MnCo10B3 in #225 by DFT (r2SCAN) => unit-cell volume (112 atoms) 1116 Å³
K4AgCl5 in #166 by DFT-LDA => unit-cell volume (hexagonal axes) 775.1 Å³, number of atoms in the cell 30
Ni2VPb in #59 by DFT (r2SCAN) => unit-cell volume (Z = 4) 265.3 Å³, volume per atom 16.58 Å³
Nb5Mo in Cmmm by r2SCAN+SOC => unit-cell volume (12 atoms) 210.8 Å³, volume per atom 17.56 Å³
Sc3V3N8 in P-6 by PET-OMat-S (machine-learned potential) => unit-cell volume (Z = 1) 206.5 Å³
PtIr3Ge2 in #187 by N12 => unit-cell volume 86.40 Å³, number of atoms in the cell 6, volume per atom 14.40 Å³
BiAl2Se4 in #126 by r2SCAN+rVV10 => unit-cell volume 755.7 Å³, number of atoms in the cell 28, volume per atom 26.99 Å³
Ca2Ni3RhP4 in P-4m2 by DFT (r2SCAN) => unit-cell volume 147.0 Å³, number of atoms in the cell 10, volume per atom 14.70 Å³
HfVN2 in #141 by DFT (PBEsol) (remark: not the ground state) => unit-cell volume (16 atoms) 162.2 Å³
Ba4Zr3PbO12 in #229 by MACE-MPA-0 (machine-learned potential) => unit-cell volume 626.5 Å³, number of atoms in the cell 40
BiAlSe3 in R3c by DFT (PBE) => unit-cell volume (hexagonal axes, 30 atoms) 774.2 Å³
Bi2Ge3S6 in #12 by DFT (r2SCAN) => unit-cell volume 1065 Å³, number of formula units Z 4
NbNi2Al3 in P4/mmm by DFT-LDA => unit-cell volume (Z = 1) 77.74 Å³
Sn3GeSi6 in R3m by hybrid DFT (HSE06) => unit-cell volume (hexagonal axes) 733.5 Å³, number of formula units Z 3
CsLiO in #129 by HSE06+D3 => unit-cell volume 98.34 Å³, number of atoms in the cell 6
K2Ag2TiS4 in #1 by DFT-LDA => unit-cell volume (Z = 2) 405.4 Å³, volume per atom 22.52 Å³
PdPtS2 in #25 by DFT (PBEsol) => unit-cell volume 146.8 Å³, number of formula units Z 2
HfIrTe4 in #31 by r2SCAN+D4 => unit-cell volume 672.0 Å³, number of formula units Z 4
Hf4SbAs in #63 by PET-MAD-S 1.6 (machine-learned potential) => unit-cell volume 489.8 Å³, number of formula units Z 4
Ti2NbC2Si in #187 by DFT-LDA => unit-cell volume (Z = 2) 142.8 Å³
Ba2CaTcO6 in #87 by DFT (r2SCAN) => unit-cell volume (Z = 2) 291.7 Å³
Ti4Al2Bi in Fmmm by DFT (r2SCAN) => unit-cell volume (56 atoms) 1079 Å³, volume per atom 19.27 Å³
diamond-cubic Ge in Fd-3m by LAK => unit-cell volume (8 atoms) 194.3 Å³
Mo4Ir5Ge in #11 by DFT (r2SCAN) => unit-cell volume (Z = 2) 295.2 Å³, volume per atom 14.76 Å³
Ra4OF6 in #137 by DFT (r2SCAN) => unit-cell volume 520.7 Å³, number of formula units Z 2
ZnHgSSe in P3m1 by Stillinger-Weber (force field) => unit-cell volume 96.05 Å³, number of atoms in the cell 4
Zr2Ge2PS in #99 by DFT (r2SCAN) => unit-cell volume (6 atoms) 107.7 Å³, volume per atom 17.95 Å³
KH4BO4 in #82 by DFT (r2SCAN) => unit-cell volume 193.6 Å³, number of formula units Z 2, volume per atom 9.680 Å³
Ga2SbAs in #65 by DFT (r2SCAN) => unit-cell volume 434.4 Å³, number of atoms in the cell 16
MnPd3Al4 in #123 by DFT (r2SCAN) => unit-cell volume (Z = 1) 113.4 Å³, volume per atom 14.18 Å³
YNbO4 in I-4m2 by DFT (PBE) => unit-cell volume 179.3 Å³, number of formula units Z 2, volume per atom 14.94 Å³
CaNi4O8 in #166 by DFT (r2SCAN) => unit-cell volume (hexagonal axes) 462.5 Å³, number of atoms in the cell 39